Within DFT-r2SCAN, CuGaSe4Si [I-4] (300 K) is found to have a cubic forces at classical thermal displacements percent of harmonic of 18, a four phonon percent of heat carrying phonons scattering of 10 and a tunnelling percent of conductivity of 1.

CrPaS6Sr2 [P2_1/c] was studied in DFT-r2SCAN, where its sizes of spin moments (with spin-orbit coupling, Cr) equals 2.71 μB.

Ag2CuPbTe4 [I-42m] was studied in DFT-HSE06, where its volume equals 31.7 Å³ per atom.

Se_{Cu} (site 2 of 2) in BaCu3O4 [Cmmm] (1 out of 12) was studied in DFT-r2SCAN, where its lattice constant a equals 5.571 Å, its lattice constant b equals 11.05 Å, its lattice constant c equals 3.935 Å, its mean distance from the doped site to its 4 nearest neighbours equals 2.057 Å and its change in volume per atom equals 1.324 %.

Within DFT-r2SCAN, amorphous Zr55Ir37Ni8 (remark: a learned potential made the glass) is found to have a density of 11.061 g/cm³, a mean coordination of 12.053, a mean bond length of 2.997 Å and a formation energy of -0.706 eV/atom.

Within r²SCAN+rVV10, the Mössbauer signal from 121Sb nuclei in C24H16HgMn2N4S6Sb2 [P-1] is found to have an isomer shift against InSb (Sb) of -3.34 mm/s, a quadrupole coupling (Sb) of 13.21 mm/s, a field gradient Vzz (Sb) of -30.1 ×10²¹ V/m² and a field gradient's asymmetry (Sb) of 0.44.

Within DFT-r2SCAN, AuFe4 [I4/m] is found to have a mean Bader basin volume (Fe) of 11.6 Å³ and a mean Bader basin volume (Au) of 19.0 Å³.

Within r²SCAN+rVV10, InSnTe3 [R-3] is found to have a bulk modulus of 26 GPa.

F9PdTl3Zn2 [P-3m1] was studied in DFT-r2SCAN, where its distance to the next valence band of its spin equals 0.19 eV.

As_{Nb} in trigonal lithium niobate was studied in r²SCAN with HSE06 band edges, where its zero phonon line (hole capture at charge -2) equals 3.39 eV, its relaxation energy (hole capture at charge -2) equals 0.92 eV, its mean phonon energy (hole capture at charge -2) equals 79 meV, its lower bound on the Huang Rhys factor (hole capture at charge -2) equals 11.7, its classical barrier to nonradiative capture (hole capture at charge -2) equals 1.67 eV and its emission peak if radiative (hole capture at charge -2) equals 2.47 eV.

Within r²SCAN+U+rVV10, KHgCrCl6 [P-31c] is found to have an energy above hull of 35 meV/atom, a density of 3.42 g/cm³ and a formation energy with spin-orbit coupling of -1.368 eV/atom.

Within r²SCAN+rVV10, a film of cubic Al (111) on hexagonal K3P (0001) (remark: this method failed a lab check: work of separation) is found to have a work of separation of 0.46 J/m².

Within DFT-HSE06, Mn5(SO3)2(SO4)(OH)4·2H2O [P2_1/m] is found to have a computed least direct gap of 4.81 eV.

CaSn [I4/mmm] was studied in DFT-r2SCAN, where its mean Bader charge (Ca) equals 1.32 e and its mean Bader charge (Sn) equals -1.32 e.

C3Ga3Sc [P6_3/mmc] was studied in r²SCAN+rVV10, where its volume equals 12.0 Å³ per atom.

LaNiPuO6 [P-31c] was studied in r²SCAN+U shifted to the HSE06 gap, where its computed onset above band gap equals 0.07 eV, its onset of direct absorption at 10 per μm equals 2.90 eV, its direct absorption at 589 nm equals 0.00 per μm and its efficiency of an ideal solar cell 0.5 μm thick by direct absorption equals 7.4 %.

Au2Ba5Zn [I4/mcm] was studied in DFT-r2SCAN, where its sizes of spin moments (with spin-orbit coupling, Zn) equals 0.25 μB.

Within r²SCAN+rVV10 with HSE06 band edges, Pnma YCuS2(001) on Pnma SnSe(100) is found to have a valence offset (film less substrate) of -1.30 eV and a conduction offset (film less substrate) of 0.369 eV.

Ga2ScZr2 [P4/mbm] was studied in DFT-r2SCAN, where its interband ε2 (0.5 eV) equals 44, its interband ε2 (0.75 eV) equals 41, its interband ε2 (1 eV) equals 42, its interband ε2 (1.25 eV) equals 33, its interband ε2 (1.5 eV) equals 23 and its interband ε2 (2 eV) equals 13.

ZrSnS2Se2 [Pm] was studied in r²SCAN+rVV10, where its lowest optical phonon at the zone centre (negative if imaginary) equals 57.44 cm⁻¹.

Within DFT-r2SCAN, Au2Ca2Hg3 [Cmmm] is found to have a plasma frequency of 4.70 eV, a rms Fermi velocity of 7.81 ×10⁵ m/s, a resistivity times mean free path of 18.3 ×10⁻¹⁶ Ω m², a lowest plasma frequency of 4.37 eV, a highest plasma frequency of 5.21 eV and a resistivity times mean free path along best axis of 15.4 ×10⁻¹⁶ Ω m².

Within DFT-r2SCAN, F13Hf2Na5 [C2/m] is found to have a mean on site force constant (Na) of 52 N/m, a mean on site force constant (Hf) of 520 N/m and a mean on site force constant (F) of 121 N/m.

BaTl4 [C2/m] was studied in DFT-r2SCAN, where its reflectance (450 nm) equals 66 %, its reflectance (550 nm) equals 64 %, its reflectance (633 nm) equals 65 % and its reflectance (650 nm) equals 65 %.

Within r²SCAN+rVV10, C14H6F8Si [C2/c] is found to have a mean Bader charge (Si) of 2.93 e, a mean Bader charge (C) of 0.15 e, a mean Bader charge (H) of 0.05 e and a mean Bader charge (F) of -0.67 e.